## Hf5Mn4In in P4/mmm
r2SCAN meta-GGA results
unit cell volume: 178.0 Å³
number of formula units Z: 1

## orthorhombic Au2GeNa2 in Fdd2
r2SCAN meta-GGA results
unit cell volume: 905.2 Å³
number of atoms in the cell: 40

## orthorhombic CoO3Te in Pnma
HSE06 hybrid DFT results
remark: not the ground state
unit cell volume: 242.2 Å³
number of atoms in the cell: 20

## LaI3 in P63/m
GGA-PBE results
unit cell volume (Z = 2): 331.0 Å³
volume per atom: 41.37 Å³

## monoclinic As2Ga2InN in Cm
DFT-LDA results
unit cell volume: 232.4 Å³
number of atoms in the cell: 12
volume per atom: 19.36 Å³

## tetragonal B2Co5CrSc2 in P4/mbm
r2SCAN meta-GGA results
unit cell volume: 223.0 Å³
number of formula units Z: 2

## trigonal H9Ni2Sr3 in P-3m1
r2SCAN meta-GGA results
unit cell volume (Z = 1): 151.5 Å³

## tetragonal CoGa5Sr in P4/mmm
r2SCAN meta-GGA results
unit cell volume (7 atoms): 129.1 Å³

## hexagonal Al3C4Hf2 in P6_3/mmc
r2SCAN meta-GGA results
unit cell volume (18 atoms): 211.1 Å³
volume per atom: 11.73 Å³

## calcite CCaO3
PET-MAD-S 1.6 (machine-learned potential) results
unit cell volume (hexagonal axes, Z = 6): 368.9 Å³

## GdRu3B2 in P6/mmm
r2SCAN meta-GGA results
unit cell volume (6 atoms): 79.02 Å³
volume per atom: 13.17 Å³

## tetragonal ScSi2Y2 in P4/mbm
r2SCAN meta-GGA results
unit cell volume (10 atoms): 223.2 Å³

## hexagonal CuSe2Ti3Zr3 in P-62m
SevenNet-0 (machine-learned potential) results
unit cell volume (9 atoms): 160.9 Å³

## orthorhombic LuNi2Zr3 in Cmmm
r2SCAN meta-GGA results
unit cell volume: 457.0 Å³
number of formula units Z: 4

## hexagonal NaSbSr in P-62m
PET-MAD-S 1.6 (machine-learned potential) results
unit cell volume: 285.3 Å³
number of atoms in the cell: 9

## Y3AsSb2 in Fmmm
r2SCAN meta-GGA results
unit cell volume: 676.3 Å³
number of formula units Z: 4